Computed values

1. lead cadmium telluride PbCd4Te5 (I4/mmm, #139): PBEsol cell volume V (20 atoms) 566.8 Å³, volume per atom 28.34 Å³